First-principles data

Compound; Symmetry; Case; Theory; DMFT-calculated dc resistivity in the PM phase at 600 K [μΩ cm]
FeCoB; Fmmm, no. 69; j: 0.95, double counting: fixed, bands: r2scan, kelvin: 600; r2SCAN+DMFT at 600 K with J = 0.95 eV and a fixed double counting, paramagnetic, with an assumed rate for phonons; 80